r²SCAN+rVV10 gives Zn$_2$SiTe$_4$ [I$\bar{4}$2m] a gravimetric heat capacity at constant volume (298 K) of 0.246 kJ/(kg K).

r2SCAN predicts that SrBaSi [Pnma] has a gravimetric heat capacity at constant volume (298 K) of 0.287 kJ/(kg K).

r2SCAN gives cubic SrF2 [Fm-3m] a gravimetric heat capacity at constant volume (298 K) of 0.539 kJ/(kg K).

r2SCAN gives Sn$_2$PdSr$_2$O$_8$ [C2/m] a gravimetric heat capacity at constant volume (298 K) of 0.388 kJ/(kg K).

r2SCAN predicts that CeCa$_4$N$_4$ [C2/m] has a gravimetric heat capacity at constant volume (298 K) of 0.543 kJ/(kg K).

r²SCAN+U gives VCrO$_3$ [R3c] a gravimetric heat capacity at constant volume (298 K) of 0.602 kJ/(kg K).

r²SCAN+rVV10 gives Cs3Ac3ThSe8 [R-3m] a gravimetric heat capacity at constant volume (298 K) of 0.188 kJ/(kg K).

r2SCAN gives ZnMnLa$_2$As$_2$O$_2$ [P$\bar{4}$m2] a gravimetric heat capacity at constant volume (298 K) of 0.313 kJ/(kg K).

r2SCAN gives strontium hydroxide iodide [Pnma] a gravimetric heat capacity at constant volume (298 K) of 0.344 kJ/(kg K).

r2SCAN gives potassium metaplumbate [Pnma] a gravimetric heat capacity at constant volume (298 K) of 0.393 kJ/(kg K).

r2SCAN predicts that AgYCa$_2$S$_4$ [P2/m] has a gravimetric heat capacity at constant volume (298 K) of 0.459 kJ/(kg K).

r2SCAN gives w-boron nitride a gravimetric heat capacity at constant volume (298 K) of 0.638 kJ/(kg K).

r²SCAN+rVV10 gives Sn$_2$MgSe$_4$ [C2/m] a gravimetric heat capacity at constant volume (298 K) of 0.291 kJ/(kg K).

r²SCAN+rVV10 predicts that WOBr4 [I4] has a gravimetric heat capacity at constant volume (298 K) of 0.261 kJ/(kg K).

r²SCAN+U+rVV10 gives W$_2$OF$_8$ [P1] a gravimetric heat capacity at constant volume (298 K) of 0.408 kJ/(kg K).

r²SCAN+U predicts that Mg6CoO8 [Fm-3m] has a gravimetric heat capacity at constant volume (298 K) of 0.810 kJ/(kg K).